First-principles data

tetragonal Mg1 Sb2 Sr2 (P4_2/mcm) was studied in r2SCAN+rVV10, where its net moment per formula unit equals 0.00 μB.
rhombohedral Co1 Mn2 O6 V1 (R3) was studied in DFT (r2SCAN) (remark: another spin order may be lower), where its net moment per formula unit equals 1.95 μB.
SrLa2MnO6 (P21) was studied in r2SCAN+U, where its net moment per formula unit equals 0.00 μB.
tetragonal Ca2 Fe1 O6 Ta1 (P4/mmm) was studied in DFT (LDA) (remark: another spin order may be lower), where its net moment per formula unit equals 3.41 μB.
triclinic Ga1 Na3 O8 P2 (P-1) was studied in DFT (r2SCAN), where its net moment per formula unit equals 0.00 μB.
Within r2SCAN+rVV10, orthorhombic N3 Na1 Si2 (Cmc2_1) is found to have a net moment per formula unit of 0.00 μB.
monoclinic Ba1 O7 P2 Sr1 (P2_1) was studied in r2SCAN+rVV10, where its net moment per formula unit equals 0.00 μB.
trigonal Al2 C2 Ca1 (P-3m1) was studied in DFT (r2SCAN), where its net moment per formula unit equals 0.00 μB.
Within hybrid DFT (HSE06), Pr2Zr2O7 pyrochlore (remark: 4f moments left out) is found to have a net moment per formula unit of 0.00 μB.
Within DFT (r2SCAN), NiPt(CN)6 (Fm-3m) is found to have a net moment per formula unit of 0.00 μB.
tetragonal C4 Ir1 N4 Y1 (I4/m) was studied in DFT (r2SCAN), where its net moment per formula unit equals 0.00 μB.
Within r2SCAN+rVV10, trigonal Cr2 N1 (P-31m) (remark: in its own antiferromagnetic order) is found to have a net moment per formula unit of 0.00 μB.
Within DFT (r2SCAN), MoAlSi (Pnma) is found to have a net moment per formula unit of 0.00 μB.
cubic Co4 Fe3 Zn1 (Im-3m) was studied in DFT (r2SCAN), where its net moment per formula unit equals 15.03 μB.
cubic Cu1 F6 Li3 (Ia-3) was studied in r2SCAN+U, where its net moment per formula unit equals 0.00 μB.
monoclinic O4 Sc1 Y1 (Cm) was studied in DFT (r2SCAN), where its net moment per formula unit equals 0.00 μB.
Within DFT (r2SCAN), orthorhombic Mg1 Ni2 O4 (Imma) is found to have a net moment per formula unit of 0.00 μB.
Within DFT (r2SCAN), rhombohedral Ir5 Rh3 S2 Sb8 Se6 (R3) is found to have a net moment per formula unit of 0.00 μB.
Within r2SCAN+rVV10, cubic Ga1 I3 La3 (I4_132) is found to have a net moment per formula unit of 0.00 μB.
orthorhombic Ca1 P4 Ru4 (Cmmm) was studied in r2SCAN+rVV10, where its net moment per formula unit equals 0.00 μB.
Within DFT-PBEsol, CoIr (P4/mmm) (remark: other calculations of this phase find no net moment) is found to have a net moment per formula unit of 0.96 μB.
triclinic Cl4 S1 Se3 Ti3 (P1) was studied in HSEsol, where its net moment per formula unit equals 0.00 μB.
rhombohedral Bi6 Ir1 O12 (R-3) was studied in DFT (r2SCAN), where its net moment per formula unit equals 0.00 μB.
tetragonal Cr1 Cu1 F8 (I4/m) was studied in r2SCAN+U+rVV10 (remark: the magnetic order is undecided), where its net moment per formula unit equals 1.0 μB.